DFT results

## Li₄PbCrO₆ (#5)
HSE06 results
calculated bandgap energy: 2.70 eV

## AuSiAs (#160)
r²SCAN0 results
calculated bandgap energy: 2.13 eV

## NbN₂F₅ (#44)
HSE06 results
calculated bandgap energy: 7.22 eV

## Nb₂Rh₂In (#139)
HSE06 results
remark: doubtful: it relaxed to a cell whose proportions differ from the given one's by over 8%
calculated bandgap energy: 0.00 eV

## Gd(OH)₂Cl (#11)
HSE06 results
calculated bandgap energy: 6.37 eV

## Sr₂LaF₇ (#156)
HSE06 results
calculated bandgap energy: 8.59 eV

## Fe₂SbO (#74)
PBEsol results
calculated bandgap energy: 0.00 eV

## Hf₅ZrCo₆ (#71)
r2SCAN results
calculated bandgap energy: 0.00 eV